TiPH [P-6m2, hexagonal] by r²SCAN => N_3d(EF) of Ti in states/(eV·Ti atom) 0.11, N_3p(EF) of P in states/(eV·P atom) 0.010, N_1s(EF) of H in states/(eV·H atom) 0.002
InIr5Y2Si2 [P4/mbm, tetragonal] by r²SCAN => N_4d(EF) of Y in states/(eV·Y atom) 0.30, N_5d(EF) of Ir in states/(eV·Ir atom) 0.22, N_5s(EF) of In in states/(eV·In atom) 0.053, N_5p(EF) of In in states/(eV·In atom) 0.11, N_3p(EF) of Si in states/(eV·Si atom) 0.11
Rh6Mn5Ti [Cmmm, orthorhombic] by r²SCAN => N_3d(EF) of Ti in states/(eV·Ti atom) 0.22, N_3d(EF) of Mn in states/(eV·Mn atom) 0.41, N_4d(EF) of Rh in states/(eV·Rh atom) 0.52
BiCr2TiO8 [Cmmm] by r²SCAN+U => N_6s(EF) of Bi in states/(eV·Bi atom) 0.006, N_6p(EF) of Bi in states/(eV·Bi atom) 0.009, N_3d(EF) of Cr in states/(eV·Cr atom) 0.51, N_3d(EF) of Ti in states/(eV·Ti atom) 0.056, N_2p(EF) of O in states/(eV·O atom) 0.15
InCuRhMg [Pmmm, orthorhombic] by r²SCAN => N_4d(EF) of Rh in states/(eV·Rh atom) 0.73, N_3d(EF) of Cu in states/(eV·Cu atom) 0.095, N_5s(EF) of In in states/(eV·In atom) 0.069, N_5p(EF) of In in states/(eV·In atom) 0.44
Al3TaTi2 [Cmmm, orthorhombic] by r²SCAN => N_3d(EF) of Ti in states/(eV·Ti atom) 1.06, N_5d(EF) of Ta in states/(eV·Ta atom) 0.63, N_3p(EF) of Al in states/(eV·Al atom) 0.16
Ir2VTaCa [I-4m2, tetragonal] by r²SCAN => N_3d(EF) of Ca in states/(eV·Ca atom) 0.39, N_5d(EF) of Ta in states/(eV·Ta atom) 0.61, N_3d(EF) of V in states/(eV·V atom) 1.24, N_5d(EF) of Ir in states/(eV·Ir atom) 0.21
Al2CuTi3C [Fd-3m, cubic] by r²SCAN => N_3d(EF) of Ti in states/(eV·Ti atom) 0.88, N_3d(EF) of Cu in states/(eV·Cu atom) 0.069, N_3p(EF) of Al in states/(eV·Al atom) 0.14, N_2p(EF) of C in states/(eV·C atom) 0.055
CuPt2Fe [I4/mmm, tetragonal] by r²SCAN => N_3d(EF) of Fe in states/(eV·Fe atom) 0.55, N_5d(EF) of Pt in states/(eV·Pt atom) 0.26, N_3d(EF) of Cu in states/(eV·Cu atom) 0.14
Al3Au5 [P4/mmm, tetragonal] by r²SCAN => N_5d(EF) of Au in states/(eV·Au atom) 0.055, N_3p(EF) of Al in states/(eV·Al atom) 0.23
Rh3Fr2O4 [Fmmm, orthorhombic] by r²SCAN => N_4d(EF) of Rh in states/(eV·Rh atom) 0.55, N_2p(EF) of O in states/(eV·O atom) 0.12
RuSc2La [P4/mmm, tetragonal] by r²SCAN => N_5d(EF) of La in states/(eV·La atom) 1.51, N_4f(EF) of La in states/(eV·La atom) 0.17, N_3d(EF) of Sc in states/(eV·Sc atom) 0.47, N_4d(EF) of Ru in states/(eV·Ru atom) 0.18
SnIn6Mg5 [Immm, orthorhombic] by r²SCAN => N_5s(EF) of In in states/(eV·In atom) 0.11, N_5p(EF) of In in states/(eV·In atom) 0.39, N_5s(EF) of Sn in states/(eV·Sn atom) 0.098, N_5p(EF) of Sn in states/(eV·Sn atom) 0.42
MnHgKBr6 [P-31c, trigonal] by r²SCAN+U+rVV10 => N_5d(EF) of Hg in states/(eV·Hg atom) 0.10, N_3d(EF) of Mn in states/(eV·Mn atom) 1.08, N_4p(EF) of Br in states/(eV·Br atom) 0.77
InPdRh2Sc4 [R-3m, rhombohedral] by r²SCAN => N_3d(EF) of Sc in states/(eV·Sc atom) 0.48, N_4d(EF) of Rh in states/(eV·Rh atom) 0.45, N_4d(EF) of Pd in states/(eV·Pd atom) 0.29, N_5s(EF) of In in states/(eV·In atom) 0.059, N_5p(EF) of In in states/(eV·In atom) 0.48
InNi2Mg2 [C2/c, monoclinic] by r²SCAN => N_3d(EF) of Ni in states/(eV·Ni atom) 0.41, N_5s(EF) of In in states/(eV·In atom) 0.051, N_5p(EF) of In in states/(eV·In atom) 0.44